At the PBEsol level, In₃PAsSb (C222₁, #20) shows an incompressibility of 53 GPa.

According to r2SCAN, Y₆TeS₁₂ (R-3, #148) has a density of states at the Fermi level with spin-orbit coupling of 0.14 per eV per atom.

According to HSE06, Sc2O3 (R-3c) has a highest principal lattice thermal conductivity at 300 K from the Peierls–Boltzmann equation with the HSE06 hybrid functional of 15.65 W m-1 K-1.

According to r2SCAN, Ba2Pd3Cu (R-3m) has an imaginary dielectric function ε2 (interband only) at 0.5 eV of 18, an imaginary dielectric function ε2 (interband only) at 0.75 eV of 13, an imaginary dielectric function ε2 (interband only) at 1 eV of 25, an imaginary dielectric function ε2 (interband only) at 1.25 eV of 22, an imaginary dielectric function ε2 (interband only) at 1.5 eV of 16 and an imaginary dielectric function ε2 (interband only) at 2 eV of 18.